Computed values

LaCuGe2 (Cmcm)
functional: DFT-r2SCAN
total spin moment: 0.00 μB/formula unit

manganese aluminum (MnAl) (P4/mmm)
functional: WC
remark: other calculations of this phase find no net moment
total spin moment: 2.23 μB/formula unit

Y3PS3 (R3c)
functional: r2SCAN+rVV10
total spin moment: 0.00 μB/formula unit

Ba5MgIn2 (I4/mcm)
functional: DFT-r2SCAN
total spin moment: 0.00 μB/formula unit

ZnAl2Se4 (P-42c)
functional: DFT-r2SCAN
total spin moment: 0.00 μB/formula unit

thallium metaborate (TlBO2) (R-3)
functional: DFT-r2SCAN
total spin moment: 0.00 μB/formula unit

BaSn3 (P63/mmc)
functional: DFT-r2SCAN
total spin moment: 0.00 μB/formula unit

Mg3GaN3 (P2/m)
functional: DFT-r2SCAN
total spin moment: 0.00 μB/formula unit

CrV3O8 (C2/m)
functional: r2SCAN+U
total spin moment: 5.00 μB/formula unit

NdCuO3 (Pnma)
functional: r2SCAN+U
remark: 4f moments left out
total spin moment: 0.00 μB/formula unit

LiBa2ScPb2 (P-4m2)
functional: DFT-r2SCAN
total spin moment: 0.00 μB/formula unit

LiMnAs (P4/nmm)
functional: DFT-PBE
remark: other calculations of this phase find no net moment
total spin moment: 1.64 μB/formula unit

CoCrN2 (R3m)
functional: DFT-r2SCAN
total spin moment: 0.17 μB/formula unit

Ni4Ga3Ge (R3)
functional: DFT-r2SCAN
total spin moment: 0.00 μB/formula unit

LaNbN2 (P63/mmc)
functional: DFT-r2SCAN
total spin moment: 0.00 μB/formula unit

LiRuSi2O6 (R3)
functional: DFT-PBEsol
remark: another spin order may be lower
total spin moment: 1.0 μB/formula unit

TiV2As3 (Pmc21)
functional: DFT-r2SCAN
total spin moment: 0.00 μB/formula unit

CsNaH2S2 (I4/m)
functional: DFT-r2SCAN
total spin moment: 0.00 μB/formula unit

UCoNi (Cmcm)
functional: DFT-r2SCAN
total spin moment: 0.60 μB/formula unit

Y3ScO6 (R-3)
functional: DFT-HSE06
total spin moment: 0.00 μB/formula unit

Ba2PdWO6 (Fm-3m)
functional: DFT-r2SCAN
total spin moment: 0.00 μB/formula unit

nickel tungstate (NiWO4) (P2/c)
functional: MS0
remark: not the ground state
total spin moment: 2.00 μB/formula unit

zinc-blende vanadium nitride (F-43m)
functional: LDA (VWN)
total spin moment: 0.00 μB/formula unit

cesium hexachlorogermanate (Cs2GeCl6) (Fm-3m)
functional: vdW-DF-cx
total spin moment: 0.00 μB/formula unit